Calculated properties

According to r2SCAN+rVV10, V2O5 [Pnma] (at 300 K) has a third- to second-order force ratio F_3/F_2 in percent at classical thermal displacements of 15, a four-phonon share of heat-carrying phonon scattering in per cent of 19 and a coherences' conductivity κ_C as a percentage of total lattice thermal conductivity of 10. According to DFT-r2SCAN, beta-MoGe₂ [I4/mmm, no. 139] (evaluated at temperature T = 300 K) has a third- to second-order force ratio F_3/F_2 in percent at classical thermal displacements of 13, a four-phonon share of heat-carrying phonon scattering in per cent of 14 and a coherences' conductivity κ_C as a percentage of total lattice thermal conductivity of 1. According to DFT-r2SCAN, Al2WO6 [P42/mnm] (at 600 K) has a third- to second-order force ratio F_3/F_2 in percent at classical thermal displacements of 18, a four-phonon share of heat-carrying phonon scattering in per cent of 7 and a coherences' conductivity κ_C as a percentage of total lattice thermal conductivity of 14. According to DFT-r2SCAN, La₃CoGaS₇ [P6₃, no. 173] (evaluated at temperature T = 300 K) has a third- to second-order force ratio F_3/F_2 in percent at classical thermal displacements of 19, a four-phonon share of heat-carrying phonon scattering in per cent of 7 and a coherences' conductivity κ_C as a percentage of total lattice thermal conductivity of 18. At the DFT-r2SCAN level, beta-ZnP₂ (evaluated at temperature T = 300 K) shows a third- to second-order force ratio F_3/F_2 in percent at classical thermal displacements of 15, a four-phonon share of heat-carrying phonon scattering in per cent of 6 and a coherences' conductivity κ_C as a percentage of total lattice thermal conductivity of 1. According to r2SCAN+rVV10, PdSO₃ [P2₁/m, no. 11] (evaluated at temperature T = 300 K) has a third- to second-order force ratio F_3/F_2 in percent at classical thermal displacements of 14. According to DFT-r2SCAN, Gd2S3-type Sc2O3 [Pnma] (at 300 K) has a third- to second-order force ratio F_3/F_2 in percent at classical thermal displacements of 12, a four-phonon share of heat-carrying phonon scattering in per cent of 17 and a coherences' conductivity κ_C as a percentage of total lattice thermal conductivity of 21. At the r2SCAN+rVV10 level, ordered In₀.₈₇₅Al₀.₁₂₅As [F-43m, no. 216] (evaluated at temperature T = 300 K) shows a third- to second-order force ratio F_3/F_2 in percent at classical thermal displacements of 18 and a four-phonon share of heat-carrying phonon scattering in per cent of 18. According to r2SCAN+rVV10, ordered Sr₀.₅Ca₀.₅P [P-62m, no. 189] (evaluated at temperature T = 300 K) has a third- to second-order force ratio F_3/F_2 in percent at classical thermal displacements of 20, a four-phonon share of heat-carrying phonon scattering in per cent of 4 and a coherences' conductivity κ_C as a percentage of total lattice thermal conductivity of 3. According to r2SCAN+U, NiRhTaO₆ [P4₂nm, no. 102] (evaluated at temperature T = 600 K) has a third- to second-order force ratio F_3/F_2 in percent at classical thermal displacements of 21, a four-phonon share of heat-carrying phonon scattering in per cent of 14 and a coherences' conductivity κ_C as a percentage of total lattice thermal conductivity of 19. According to DFT-r2SCAN, CuAl₅Se₈ [P-42m, no. 111] (evaluated at temperature T = 300 K) has a third- to second-order force ratio F_3/F_2 in percent at classical thermal displacements of 18, a four-phonon share of heat-carrying phonon scattering in per cent of 10 and a coherences' conductivity κ_C as a percentage of total lattice thermal conductivity of 2. At the r2SCAN+U level, Zn₂V₃O₈ [P1, no. 1] (evaluated at temperature T = 600 K) shows a third- to second-order force ratio F_3/F_2 in percent at classical thermal displacements of 23, a four-phonon share of heat-carrying phonon scattering in per cent of 14 and a coherences' conductivity κ_C as a percentage of total lattice thermal conductivity of 19.